Computed values

| Crystal | Space group | Functional | Result |
|---|---|---|---|
| WPtS3Se | Pm | r2SCAN+rVV10 | cell volume V (6 atoms) 119.3 Å³; volume per atom 19.88 Å³ |
| HgZnTe2 | P-4m2 | DFT-LDA | cell volume (4 atoms) 121.9 Å³ |
| SbGaAlN3 | Cc | DFT (PBEsol) | unit cell volume (Z = 4) 315.9 Å³ |
| RbK4CuAs2 | R-3m | HSE06 hybrid DFT | volume of the conventional unit cell (hexagonal axes, Z = 3) 766.7 Å³; volume per atom 31.95 Å³ |
| Rh5Al3 | Cmmm | r2SCAN meta-GGA | unit-cell volume (Z = 2) 216.5 Å³ |
| Ni2Au3Al3 | P4mm | r2SCAN meta-GGA | unit-cell volume 116.3 Å³; number of atoms in the cell 8 |
| PbSnSTe | R3m | r2SCAN meta-GGA | unit cell volume (hexagonal axes) 352.5 Å³; number of formula units Z 3 |
| CaNi2As2 | I4/mmm | r2SCAN meta-GGA | volume of the conventional unit cell 163.3 Å³; number of atoms in the cell 10 |
| Sr3Sc2O5Te | P4/mmm | AM05 | volume of the unit cell 188.7 Å³; number of formula units Z 1; volume per atom 17.15 Å³ |
| brownmillerite-type Ca2MnGaO5 | Ima2 | r2SCAN+U | unit-cell volume (36 atoms) 441.4 Å³ |
| La4IrSbSe2 | I4/mmm | DFT (PBE) | unit cell volume 485.0 Å³; number of atoms in the cell 16 |
| ZrVSi | I4/mmm | r2SCAN meta-GGA | unit cell volume 197.5 Å³; number of formula units Z 4 |
| NiCu2 | P-3m1 | r2SCAN meta-GGA | volume of the conventional unit cell 33.17 Å³; number of formula units Z 1; volume per atom 11.06 Å³ |
| WSTe | R3m | PET-MAD-S 1.6+D3(BJ) (machine-learned potential) | volume of the unit cell (hexagonal axes, 18 atoms) 385.4 Å³ |
| Y3NiPd2 | P2_1/m | r2SCAN meta-GGA | conventional cell volume (Z = 2) 258.8 Å³ |
| CaLuPt2P2 | P6_3/mmc | r2SCAN meta-GGA | unit cell volume (12 atoms) 228.6 Å³ |